r2SCAN+U+rVV10 gives TlCdVBr6 [C2] a formation enthalpy of -0.99 eV atom⁻¹.
DFT-PBEsol gives Na2AuBr [Fm-3m] a lowest zone-centre optic mode frequency (negative when imaginary) of 60.15 cm⁻¹ and a signed birefringence (n_ε − n_ω) of 0.000.
DFT-r2SCAN predicts that Pd5AuSb [P4/mmm] has a maximum ρλ over the transport axes of 11.9 ×10⁻¹⁶ Ω m².
r2SCAN+SOC gives CaV2Ga4 [I4/mmm] a MAE density of -0.14 MJ/m³ and an E_MCA of -0.053 meV per magnetic atom.
DFT-HSE06 predicts that Ba3GaS4Cl [Pnma] has an optical permittivity ε_opt of 4.39, an index of refraction of 2.09, an optical birefringence of 0.048, a sub-gap reflectivity R of 0.125 and an electronic polarizability of 31.2 Å³ per formula unit.
r2SCAN with HSE06 band edges predicts that F on S's site in Rb2Ag4S3 [C2/m] (site 4i at 0.36 0 0.46) (remark: further charges may be stable) has an E(1-/1+) - E_VBM of 0.83 eV and an E_CBM - E(1-/1+) of 0.11 eV.
DFT-r2SCAN predicts that ZnTaO3F [P-1] has a magnitude of the Ta quadrupole coupling constant of 938 MHz, a highest NQR transition frequency for Ta of 197 MHz, an electric field gradient V_zz at F of 6.84 ×10²¹ V/m² and a η of the EFG at F of 0.68.
r2SCAN+rVV10 shifted to the HSE06 gap gives C24H32N2O4 [P-1] a theoretical onset energy in excess of the band gap E_g of 0.07 eV, a threshold energy for direct absorption of 10 per micrometer of 1.98 eV and a limiting efficiency of a 0.5-micrometre-thick solar cell based on the direct absorption spectrum of 22.7 %.
optB88-vdW gives ordered Cs0.5Rb0.5VP2 [F-43m] a DOS near E_F (about ±0.2 eV) of 0.495 states/eV per atom, a Hill-averaged shear modulus G_H of 2.27 GPa, a Hill Young's modulus E_H of 6.69 GPa, an elastic stiffness coefficient c11 of 46.80 GPa, an elastic stiffness coefficient c12 of 45.46 GPa and an elastic stiffness coefficient c44 of 4.79 GPa.
In the lab, SnO (P4/nmm) shows a band gap of 0.7 eV. DFT-HSE06 gives SnO [Pmn21] a theoretical VBM–CBM gap of 2.08 eV.
DFT-r2SCAN gives BaNi3Zn2 [P6/mmm] a g(E_F) of 0.38 per eV per atom.
r2SCAN+rVV10 gives C22H24N4NiO8 [P-1] a 2p orbital population per C atom (occupied states) of 2.7, a C 2p-band center vs. VBM (occupied states) of -5.25 eV, a 2p orbital population per O atom (occupied states) of 4.9 and an O 2p-band center vs. VBM (occupied states) of -4.44 eV.
r2SCAN+rVV10 predicts that K4Ce3ThS8 [R-3m] has a total magnetic moment per atom of 0.23 Bohr magnetons per atom.
DFT-r2SCAN predicts that NiIr6Ga5 [Immm] has a 4p orbital population per Ga atom (occupied states) of 2.2 and an occupied Ga 4p band center relative to the Fermi level of -5.48 eV.
r2SCAN+rVV10 predicts that amorphous GeSeS (atomic ratio Ge:Se:S = 13:56:31) (remark: a learned potential made the glass) has a harmonic phonon specific heat at 100 K of 0.247 J/(g K), a harmonic phonon specific heat at 150 K of 0.301 J/(g K), a harmonic phonon specific heat at 200 K of 0.332 J/(g K), a harmonic phonon specific heat at 250 K of 0.351 J/(g K), a harmonic phonon specific heat at 300 K of 0.362 J/(g K) and a harmonic phonon specific heat at 400 K of 0.374 J/(g K).
r2SCAN+U gives trirutile CrTa2O6 [P42/mnm] a spontaneous magnetization of 0.46 T and a P(E_F) of 99 %.